At the PBE+D3 level, CdCr₂S₄ thiospinel (remark: D3 may have made this false) shows a magnetic moment of 6.00 μB/formula unit.

At the r2SCAN level, Mg2Sb2O7 (Fd-3m) shows a total spin moment of 0.00 μB/formula unit.

At the r2SCAN level, TbMgGa3 (I-4m2) (remark: 4f moments left out) shows a magnetic moment of 0.00 μB/formula unit.

At the r2SCAN level, Ac3Ag3Bi4 (I-43d) shows a magnetic moment of 0.00 μB per formula unit.

According to r2SCAN+rVV10, TaO₂(CNO) (C2) has a total magnetic moment per formula unit of 0.00 μB.

At the r2SCAN level, LiVO₂(OH)₂ (Fdd2) shows a magnetic moment per formula unit of 0.00 μB.

According to BEEF-vdW, Cu₂FeAlO₄ (P3̄m1) (remark: other calculations of this phase find no net moment) has a net magnetic moment of 4.36 μB/formula unit.

According to TPSS, Ti₄CrWGa₄ (P4/m) (remark: another spin order may be lower) has a net magnetic moment of 2.58 μB per formula unit.